Formula; Symmetry; System; Theory; Remark; Result
InP5; Pmc21; p-type conduction; r2SCAN+SOC; The undoped crystal's own electrons and holes change the coefficient by 10 μV/K or more up to 10¹⁸ per cm³ at 600 K and up to 10¹⁹ at 900 K, and the second set's often at heavier doping and lower temperature too. Those values hang on the gap, and on giving electrons and holes the same relaxation time. r2SCAN usually makes a gap too narrow. HSE06 gives these bands a gap of 0.90 eV; "Seebeck coefficient at 900 K (doping 1e+18 per cm³) 72 μV/K; Seebeck coefficient at 900 K (doping 1e+19 per cm³) 390 μV/K; Seebeck coefficient at 900 K (doping 1e+20 per cm³) 296 μV/K; Seebeck coefficient at 900 K (doping 1e+21 per cm³) 122 μV/K"
proustite Ag3AsS3; -; p-type conduction; HSE06+SOC; -; "Seebeck coefficient at 900 K (doping 1e+18 per cm³) 561 μV/K; Seebeck coefficient at 900 K (doping 1e+19 per cm³) 364 μV/K; Seebeck coefficient at 900 K (doping 1e+20 per cm³) 179 μV/K"
Mg2ZnSe2S; Cmc21; n-type carriers; HSE06+SOC; -; "Seebeck coefficient at 900 K (doping 1e+18 per cm³) -435 μV/K; Seebeck coefficient at 900 K (doping 1e+19 per cm³) -243 μV/K; Seebeck coefficient at 900 K (doping 1e+20 per cm³) -88 μV/K"
monoclinic LaTaO4; -; n-type carriers; HSE06+SOC; -; "Seebeck coefficient at 900 K (doping 1e+18 per cm³) -763 μV/K; Seebeck coefficient at 900 K (doping 1e+19 per cm³) -564 μV/K; Seebeck coefficient at 900 K (doping 1e+20 per cm³) -366 μV/K; Seebeck coefficient at 900 K (doping 1e+21 per cm³) -170 μV/K"
Ag2GaAlSe4; I-4; n-type carriers; HSE06+SOC; -; "Seebeck coefficient at 900 K (doping 1e+18 per cm³) -397 μV/K; Seebeck coefficient at 900 K (doping 1e+19 per cm³) -209 μV/K; Seebeck coefficient at 900 K (doping 1e+20 per cm³) -73 μV/K"
Hf2Pt2AlSb; I-42d; holes; HSE06+SOC; -; "Seebeck coefficient at 900 K (doping 1e+18 per cm³) 684 μV/K; Seebeck coefficient at 900 K (doping 1e+19 per cm³) 508 μV/K; Seebeck coefficient at 900 K (doping 1e+20 per cm³) 312 μV/K; Seebeck coefficient at 900 K (doping 1e+21 per cm³) 129 μV/K"
stannite Cu2ZnSiSe4; -; p-type conduction; HSE06+SOC; -; "Seebeck coefficient at 900 K (doping 1e+18 per cm³) 702 μV/K; Seebeck coefficient at 900 K (doping 1e+19 per cm³) 504 μV/K; Seebeck coefficient at 900 K (doping 1e+20 per cm³) 314 μV/K; Seebeck coefficient at 900 K (doping 1e+21 per cm³) 160 μV/K"
LiBiF4; I41/a; n-type carriers; r2SCAN+SOC; The electrons are so heavy that they may hop rather than move in bands, which the calculation assumes; "Seebeck coefficient at 900 K (doping 1e+18 per cm³) -831 μV/K; Seebeck coefficient at 900 K (doping 1e+19 per cm³) -633 μV/K; Seebeck coefficient at 900 K (doping 1e+20 per cm³) -434 μV/K; Seebeck coefficient at 900 K (doping 1e+21 per cm³) -233 μV/K"
Li2CdSiO4; Pmn21; p-type conduction; HSE06+SOC; -; "Seebeck coefficient at 900 K (doping 1e+18 per cm³) 842 μV/K; Seebeck coefficient at 900 K (doping 1e+19 per cm³) 644 μV/K; Seebeck coefficient at 900 K (doping 1e+20 per cm³) 446 μV/K; Seebeck coefficient at 900 K (doping 1e+21 per cm³) 248 μV/K"
BaIn2As2; P2/m; n-type carriers; HSE06+SOC; -; "Seebeck coefficient at 900 K (doping 1e+18 per cm³) -378 μV/K; Seebeck coefficient at 900 K (doping 1e+19 per cm³) -231 μV/K; Seebeck coefficient at 900 K (doping 1e+20 per cm³) -124 μV/K"
MgAl2Te4; I-4; electrons; r2SCAN+SOC; -; "Seebeck coefficient at 900 K (doping 1e+18 per cm³) -699 μV/K; Seebeck coefficient at 900 K (doping 1e+19 per cm³) -501 μV/K; Seebeck coefficient at 900 K (doping 1e+20 per cm³) -307 μV/K; Seebeck coefficient at 900 K (doping 1e+21 per cm³) -141 μV/K"
zircon-type HoVO4; -; n-type carriers; r2SCAN+SOC; -; "Seebeck coefficient at 900 K (doping 1e+18 per cm³) -662 μV/K; Seebeck coefficient at 900 K (doping 1e+19 per cm³) -464 μV/K; Seebeck coefficient at 900 K (doping 1e+20 per cm³) -270 μV/K; Seebeck coefficient at 900 K (doping 1e+21 per cm³) -104 μV/K"
SrCaMo2O8; I-4m2; n-type carriers; HSE06+SOC; -; "Seebeck coefficient at 900 K (doping 1e+18 per cm³) -660 μV/K; Seebeck coefficient at 900 K (doping 1e+19 per cm³) -462 μV/K; Seebeck coefficient at 900 K (doping 1e+20 per cm³) -267 μV/K; Seebeck coefficient at 900 K (doping 1e+21 per cm³) -98 μV/K"
ZnTa2O6; Imm2; holes; r2SCAN+SOC; -; "Seebeck coefficient at 900 K (doping 1e+18 per cm³) 785 μV/K; Seebeck coefficient at 900 K (doping 1e+19 per cm³) 587 μV/K; Seebeck coefficient at 900 K (doping 1e+20 per cm³) 389 μV/K; Seebeck coefficient at 900 K (doping 1e+21 per cm³) 198 μV/K"
Ag2CdSnS4; Pc; p-type conduction; r2SCAN+SOC; The undoped crystal's own electrons and holes change the coefficient by 10 μV/K or more up to 10¹⁸ per cm³ at 900 K, and the second set's often at heavier doping and lower temperature too. Those values hang on the gap, and on giving electrons and holes the same relaxation time. r2SCAN usually makes a gap too narrow. HSE06 gives these bands a gap of 1.59 eV; "Seebeck coefficient at 900 K (doping 1e+18 per cm³) 418 μV/K; Seebeck coefficient at 900 K (doping 1e+19 per cm³) 542 μV/K; Seebeck coefficient at 900 K (doping 1e+20 per cm³) 349 μV/K; Seebeck coefficient at 900 K (doping 1e+21 per cm³) 164 μV/K"
Cd4OS3; Pmn21; electrons; r2SCAN+SOC; -; "Seebeck coefficient at 900 K (doping 1e+18 per cm³) -397 μV/K; Seebeck coefficient at 900 K (doping 1e+19 per cm³) -209 μV/K; Seebeck coefficient at 900 K (doping 1e+20 per cm³) -76 μV/K"
HgCdSe2; P3m1; n-type carriers; HSE06+SOC; -; "Seebeck coefficient at 900 K (doping 1e+18 per cm³) -237 μV/K; Seebeck coefficient at 900 K (doping 1e+19 per cm³) -127 μV/K"
Sr2ScTaS6; P21/c; p-type conduction; r2SCAN+SOC; The undoped crystal's own electrons and holes change the coefficient by 10 μV/K or more up to 10¹⁸ per cm³ at 900 K, and the second set's often at heavier doping and lower temperature too. Those values hang on the gap, and on giving electrons and holes the same relaxation time. r2SCAN usually makes a gap too narrow. HSE06 gives these bands a gap of 1.62 eV; "Seebeck coefficient at 900 K (doping 1e+18 per cm³) 606 μV/K; Seebeck coefficient at 900 K (doping 1e+19 per cm³) 501 μV/K; Seebeck coefficient at 900 K (doping 1e+20 per cm³) 311 μV/K; Seebeck coefficient at 900 K (doping 1e+21 per cm³) 156 μV/K"
Cu2HgSiSe2S2; Fmm2; p-type conduction; r2SCAN+SOC; The undoped crystal's own electrons and holes change the coefficient by 10 μV/K or more up to 10¹⁸ per cm³ at 600 K and up to 10¹⁹ at 900 K, and the second set's often at heavier doping and lower temperature too. Those values, of which some even have their sign reversed, hang on the gap, and on giving electrons and holes the same relaxation time. r2SCAN usually makes a gap too narrow. HSE06 gives these bands a gap of 1.30 eV; "Seebeck coefficient at 900 K (doping 1e+18 per cm³) -179 μV/K; Seebeck coefficient at 900 K (doping 1e+19 per cm³) 265 μV/K; Seebeck coefficient at 900 K (doping 1e+20 per cm³) 400 μV/K; Seebeck coefficient at 900 K (doping 1e+21 per cm³) 216 μV/K"
BaZnB2O5; C2; p-type conduction; r2SCAN+SOC; -; "Seebeck coefficient at 900 K (doping 1e+18 per cm³) 821 μV/K; Seebeck coefficient at 900 K (doping 1e+19 per cm³) 622 μV/K; Seebeck coefficient at 900 K (doping 1e+20 per cm³) 424 μV/K; Seebeck coefficient at 900 K (doping 1e+21 per cm³) 223 μV/K"
CaPd2F6; C2/c; holes; HSE06+SOC; -; "Seebeck coefficient at 900 K (doping 1e+18 per cm³) 749 μV/K; Seebeck coefficient at 900 K (doping 1e+19 per cm³) 551 μV/K; Seebeck coefficient at 900 K (doping 1e+20 per cm³) 352 μV/K; Seebeck coefficient at 900 K (doping 1e+21 per cm³) 154 μV/K"
Mg(NO3)2; Pa-3; n-type carriers; r2SCAN+SOC; The electrons are so heavy that they may hop rather than move in bands, which the calculation assumes; "Seebeck coefficient at 900 K (doping 1e+18 per cm³) -901 μV/K; Seebeck coefficient at 900 K (doping 1e+19 per cm³) -702 μV/K; Seebeck coefficient at 900 K (doping 1e+20 per cm³) -504 μV/K; Seebeck coefficient at 900 K (doping 1e+21 per cm³) -304 μV/K"
Cu2CdGeTe2Se2; C2; holes; r2SCAN+SOC; The undoped crystal's own electrons and holes change the coefficient by 10 μV/K or more up to 10¹⁸ per cm³ at 300 K, up to 10¹⁹ at 600 K and up to 10²⁰ at 900 K, and the second set's often at heavier doping and lower temperature too. Those values, of which some even have their sign reversed, hang on the gap, and on giving electrons and holes the same relaxation time. r2SCAN usually makes a gap too narrow. HSE06 gives these bands a gap of 0.69 eV; "Seebeck coefficient at 900 K (doping 1e+18 per cm³) -87 μV/K; Seebeck coefficient at 900 K (doping 1e+19 per cm³) -2 μV/K; Seebeck coefficient at 900 K (doping 1e+20 per cm³) 235 μV/K; Seebeck coefficient at 900 K (doping 1e+21 per cm³) 129 μV/K"
wurtzite BeO; -; p-type conduction; HSE06+SOC; -; "Seebeck coefficient at 900 K (doping 1e+18 per cm³) 811 μV/K; Seebeck coefficient at 900 K (doping 1e+19 per cm³) 613 μV/K; Seebeck coefficient at 900 K (doping 1e+20 per cm³) 416 μV/K; Seebeck coefficient at 900 K (doping 1e+21 per cm³) 227 μV/K"
RhSbS; P213; holes; r2SCAN+SOC; The undoped crystal's own electrons and holes change the coefficient by 10 μV/K or more up to 10¹⁸ per cm³ at 900 K, and the second set's often at heavier doping and lower temperature too. Those values hang on the gap, and on giving electrons and holes the same relaxation time. r2SCAN usually makes a gap too narrow. HSE06 gives these bands a gap of 1.43 eV; "Seebeck coefficient at 900 K (doping 1e+18 per cm³) 504 μV/K; Seebeck coefficient at 900 K (doping 1e+19 per cm³) 518 μV/K; Seebeck coefficient at 900 K (doping 1e+20 per cm³) 327 μV/K; Seebeck coefficient at 900 K (doping 1e+21 per cm³) 149 μV/K"
Ba2TiO4; P21/c; holes; r2SCAN+SOC; -; "Seebeck coefficient at 900 K (doping 1e+18 per cm³) 778 μV/K; Seebeck coefficient at 900 K (doping 1e+19 per cm³) 580 μV/K; Seebeck coefficient at 900 K (doping 1e+20 per cm³) 382 μV/K; Seebeck coefficient at 900 K (doping 1e+21 per cm³) 188 μV/K"
Pb3Zr2TiO9; Cm; holes; r2SCAN+SOC; -; "Seebeck coefficient at 900 K (doping 1e+18 per cm³) 698 μV/K; Seebeck coefficient at 900 K (doping 1e+19 per cm³) 500 μV/K; Seebeck coefficient at 900 K (doping 1e+20 per cm³) 308 μV/K; Seebeck coefficient at 900 K (doping 1e+21 per cm³) 141 μV/K"
wurtzite BAs; P63mc; p-type conduction; HSE06+SOC; -; "Seebeck coefficient at 900 K (doping 1e+18 per cm³) 551 μV/K; Seebeck coefficient at 900 K (doping 1e+19 per cm³) 356 μV/K; Seebeck coefficient at 900 K (doping 1e+20 per cm³) 182 μV/K"
TaON; C2/m; electrons; r2SCAN+SOC; -; "Seebeck coefficient at 900 K (doping 1e+18 per cm³) -745 μV/K; Seebeck coefficient at 900 K (doping 1e+19 per cm³) -547 μV/K; Seebeck coefficient at 900 K (doping 1e+20 per cm³) -349 μV/K; Seebeck coefficient at 900 K (doping 1e+21 per cm³) -161 μV/K"
Ba2Ti3O8; C2/m; p-type conduction; HSE06+SOC; -; "Seebeck coefficient at 900 K (doping 1e+18 per cm³) 828 μV/K; Seebeck coefficient at 900 K (doping 1e+19 per cm³) 629 μV/K; Seebeck coefficient at 900 K (doping 1e+20 per cm³) 431 μV/K; Seebeck coefficient at 900 K (doping 1e+21 per cm³) 238 μV/K"
CsLuCdTe3; Cmcm; p-type conduction; HSE06+SOC; -; "Seebeck coefficient at 900 K (doping 1e+18 per cm³) 574 μV/K; Seebeck coefficient at 900 K (doping 1e+19 per cm³) 377 μV/K; Seebeck coefficient at 900 K (doping 1e+20 per cm³) 193 μV/K; Seebeck coefficient at 900 K (doping 1e+21 per cm³) 59 μV/K"
Sr2ZnP2; Cmc21; holes; r2SCAN+SOC; -; "Seebeck coefficient at 900 K (doping 1e+18 per cm³) 612 μV/K; Seebeck coefficient at 900 K (doping 1e+19 per cm³) 421 μV/K; Seebeck coefficient at 900 K (doping 1e+20 per cm³) 239 μV/K; Seebeck coefficient at 900 K (doping 1e+21 per cm³) 108 μV/K"